Computed values

Mg6Pd5Bi (space group Immm) was studied in r²SCAN, where its average QTAIM charge of Mg equals 1.58 e, its average QTAIM charge of Pd equals -1.66 e and its average QTAIM charge of Bi equals -1.15 e.